EAM (force field) predicts that A15 Mo3Pt in Pm-3n has a unit cell volume of 128.3 Å³, a number of atoms in the cell of 8 and a volume per atom of 16.04 Å³.

DFT-r2SCAN predicts that Ru3Rh5 in Pmm2 has a cell volume V of 109.6 Å³ and a number of atoms in the cell of 8.

DFT-r2SCAN predicts that ZnInAlO4 in Imma has a cell volume of 309.7 Å³, a number of atoms in the cell of 28 and a volume per atom of 11.06 Å³.

r2SCAN+rVV10 predicts that NaMoO2 in P-1 has a volume of the conventional unit cell (16 atoms) of 167.2 Å³.

HSE12s predicts that Mg2PtPd3 in Cmmm has a unit cell volume (12 atoms) of 185.3 Å³.

DFT-r2SCAN predicts that CaIrIn2 in Cmcm has a unit cell volume (16 atoms) of 357.9 Å³.

r2SCAN+D3(BJ) predicts that Ta2ZnBr6 in C2/m has a cell volume V of 436.0 Å³ and a number of atoms in the cell of 18.

PET-OMat-S (machine-learned potential) gives Al2NP in P3m1 a unit cell volume (Z = 1) of 61.00 Å³ and a volume per atom of 15.25 Å³.